Simulation summary

With r2SCAN+rVV10, we obtain for melt-quenched amorphous Al₀.₇₇La₀.₁₈Si₀.₀₅O₁.₅₃ (remark: a learned potential made the glass) a density of 3.79 g/cm³. Calculations on Zn₃Fe₃As₄ in Pmmn, No. 59 with r2SCAN+rVV10 yield a density of 5.95 g/cm³, an energy above competing phases of 86 meV/atom and a cohesive energy of 3.28 eV/atom. Calculations on SnInS₃ in R-3, No. 148 with r2SCAN+rVV10 yield a density of 4.63 g/cm³, an energy above competing phases of 130 meV/atom and a cohesive energy of 3.59 eV/atom. Calculations on 1T'-TaTe₂ with r2SCAN+rVV10 yield a density of 9.04 g/cm³, an energy above competing phases of -41 meV/atom, a cohesive energy of 4.88 eV/atom and a states at Fermi level of 0.34 per eV per atom. In the lab, it shows a density of 9.4 g/cm³. With r2SCAN+rVV10, we obtain for melt-quenched amorphous Hf₀.₆₂Al₀.₂₂Si₀.₀₈Zr₀.₀₈O₁.₈₉ (remark: a learned potential made the glass) a density of 7.432 g/cm³, a Young's modulus of 136 GPa, a mean coordination of the cations of 5.80, a mean bond length of 2.028 Å and a formation energy of -3.54 eV/atom. With r2SCAN+U+rVV10, we obtain for Ca4Ti3O10 in Pbca a density of 3.90 g/cm³ and an energy above competing phases of 9 meV/atom. With r2SCAN+rVV10, we obtain for CuGe₄Te₅ in I4/mmm, No. 139 a density of 6.67 g/cm³. With DFT-r2SCAN, we obtain for Cu₂Dy₂Ge₃ in Cmcm, No. 63 a density of 8.83 g/cm³, an energy above competing phases of 8 meV/atom and a states at Fermi level of 0.21 per eV per atom. Calculations on VTaTiO₆ in P4₂nm, No. 102 with r2SCAN+U yield a density of 6.38 g/cm³ and an energy above competing phases of 4 meV/atom. Calculations on melt-quenched amorphous silicon aluminum oxynitride (Al/(Si+Al) = 0.17, N/(N+O) = 0.53) with r2SCAN+rVV10 (remark: a learned potential made the glass) yield a density of 2.855 g/cm³, a Young's modulus of 181 GPa, a mean coordination of the cations of 4.04, a mean bond length of 1.724 Å and a formation energy of -1.91 eV/atom. Calculations on SnGaSr in P-6m2, No. 187 with DFT (LDA) yield a density of 5.74 g/cm³, an energy above competing phases of 18 meV/atom and a states at Fermi level of 0.29 per eV per atom. With DFT-r2SCAN, we obtain for Au₄SrS₃ in R-3c, No. 167 a density of 8.88 g/cm³, a cohesive energy of 3.70 eV/atom and a states at Fermi level of 0.174 per eV per atom.